r²SCAN predicts that amorphous Ta61Zr26N13 (remark: a learned potential made the glass; some cells are partly ordered; this method failed its lab check) has a thermal conductivity (electron + phonon) at 100 K of 1.79 W/(m K), a thermal conductivity (electron + phonon) at 150 K of 2.53 W/(m K), a thermal conductivity (electron + phonon) at 200 K of 3.25 W/(m K), a thermal conductivity (electron + phonon) at 250 K of 3.96 W/(m K), a thermal conductivity (electron + phonon) at 400 K of 6.11 W/(m K) and a thermal conductivity (electron + phonon) at 500 K of 7.58 W/(m K).
HSE06 gives Ra2SbI (R-3m) a calculated band gap of 1.68 eV.
r²SCAN predicts that P2O5 (phosphorus(V) oxide) (Fdd2) has a largest linear electro-optic coefficient of 1.52 pm/V, a (n³r)_max of 5.70 pm/V and a largest n³r divided by the dielectric constant along the field of 1.11 pm/V.
r2SCAN+U+rVV10 predicts that Pb5Mn3Cl16 (Cm) has a minimum manganese–chlorine bond distance d_min of 2.52 angstrom and a minimum lead–chlorine bond distance d_min of 2.83 angstrom.
phonons at Γ and the response to a field (r2SCAN) predicts that rhombohedral BiAlO3 (R3c) has a total (electronic + ionic) dielectric constant passed to AMSET of 47.5 and an effective polar optical phonon energy ħω_po of 59 meV.
r2SCAN+rVV10 predicts that K2Nd18Te21 (P-62m) has a formation energy per atom of -1.68 eV per atom.
r2SCAN+rVV10 with HSE06 band edges gives the F_S defect in TiS2 (titanium(IV) sulfide) (R-3m) (in the growth regime where the defect forms most readily) a formation energy E_f of the defect with charge +1 for a Fermi level at the top of the valence band of 0.17 eV and a formation energy E_f of the defect with charge 0 for a Fermi level at the top of the valence band of 0.82 eV.
r2SCAN+rVV10 predicts that Cs2NaInBi2 (Ibam) has an E above hull of 0.0 meV/atom, an E_coh of 2.31 eV per atom, a crystallographic density D_x of 5.61 g/cc and an E_form (SOC) of -0.564 eV per atom.
r²SCAN gives YWB3 (P2_1/m) (remark: metallic, and in good metals electrons carry most of the heat) a K/G of 1.28, a compressional wave velocity of 7.10 km s⁻¹, a transverse acoustic velocity of 4.39 km s⁻¹, a v_m of 4.84 km s⁻¹, a Debye temperature of 640 K and a κ_L,min of 1.7 W/(m K).
r2SCAN+rVV10 gives C7H5NO5 (P-1) a conduction-band effective mass at 11° from [011] of 4.8 m₀, an effective electron mass at 11° to the a direction of 5.9 m₀ and a conduction-band effective mass at 18° from [11−1] of 16 m₀.
HSE06 with spin–orbit coupling gives La3TiAs5 (P6_3/mcm) an a-axis electrical conductivity per relaxation time σ/τ of the undoped material at 300 K of 63 ×10¹⁸ per Ω m s, an a-axis electrical conductivity per relaxation time σ/τ of the undoped material at 600 K of 62 ×10¹⁸ per Ω m s, an a-axis electrical conductivity per relaxation time σ/τ of the undoped material at 900 K of 62 ×10¹⁸ per Ω m s, an undoped conductivity σ along lattice vector c divided by scattering time τ at 300 K of 570 ×10¹⁸ per Ω m s, an undoped conductivity σ along lattice vector c divided by scattering time τ at 600 K of 570 ×10¹⁸ per Ω m s and an undoped conductivity σ along lattice vector c divided by scattering time τ at 900 K of 570 ×10¹⁸ per Ω m s.
r2SCAN shifted to the HSE06 gap predicts that Na2CuMgCl5 (Cmc2_1) has an absorption threshold for vertical transitions at α = 1 μm⁻¹ of 4.47 eV, a calculated blueshift of the absorption onset from the bandgap of 0.65 eV, an absorption threshold for vertical transitions at α = 10 μm⁻¹ of 6.30 eV, a direct absorption coefficient at 589 nm of 0.00 per μm and an ideal solar conversion efficiency of a 0.5 micron thick PV cell without phonon-assisted absorption of 0.0 %.
r²SCAN gives CaSnS3 (R-3) (at 600 K) a median mean free path of heat carriers of 23 nm, a v_median of heat-carrying phonons of 2.6 km s⁻¹ and a median τ_ph (heat carriers) of 7.5 ps.
r2SCAN+rVV10 gives C6H5BrN2O (P2_1/c) a m_e* of 6.50 m₀.
r²SCAN predicts that CePdSb2 (P4/nmm) has a log-log slope of magnetic moment versus volume of 0.97 and a hydrostatic bulk modulus of 60.9 GPa.
r²SCAN gives CoZn5 (Cmmm) an elastic shear modulus of 41.1 GPa, a Young modulus of 110 GPa, a Poisson's ratio ν of 0.34, a crystallographic density D_x of 8.15 g/cc, a hydrostatic bulk modulus of 110 GPa and a universal elastic anisotropy (A_U) of 3.1.